crystal  space group  case  functional  remark  result
Bi8 Te3  R3̄m  -3% [0001] uniaxial strain  rev-vdW-DF2  -  E_strained − E_unstrained 3.012 meV/atom; applied uniaxial stress (σ > 0 for tension) -0.932 GPa
Cl3 I1 Pt1  C2/m  (001) biaxial strain, ε = -2.4%  r2SCAN+D3(BJ)  -  E_strained − E_unstrained 4.923 meV/atom; direction-averaged in-plane stress σip (positive for tension) -1.394 GPa
Al1 As4 B1 In2  Amm2  +2.25% biaxial strain in (001), no Poisson relaxation  r2SCAN+rVV10  -  E_strained − E_unstrained 11.12 meV/atom; direction-averaged in-plane stress σip (positive for tension) 3.311 GPa
Ru2GeSi  P21  +2.4% biaxial strain in the (010) plane, other dimensions held  r2SCAN+rVV10  -  E_strained − E_unstrained 20.68 meV/atom; direction-averaged in-plane stress σip (positive for tension) 9.485 GPa
As3 Nb2 P3 Ta3 V1  C2  +1.5% [001] uniaxial strain  r²SCAN  -  E_strained − E_unstrained 3.592 meV/atom; applied uniaxial stress (σ > 0 for tension) 4.696 GPa
InAl2N3  P3m1  +3% uniaxial strain along [0001]  PBEsol+D3(BJ)  -  E_strained − E_unstrained 11.23 meV/atom; applied uniaxial stress (σ > 0 for tension) 10.03 GPa
Nb15V  Cmmm  +4.5% shear strain between [001] and [100]  GGA-PBEsol  doubtful  E_strained − E_unstrained 2.680 meV/atom
CuPt-ordered In₀.₅Al₀.₅P  R3m  +2% [0001] uniaxial strain  MACE-MPA-0 (machine-learned potential)  -  E_strained − E_unstrained 3.814 meV/atom; applied uniaxial stress (σ > 0 for tension) 2.597 GPa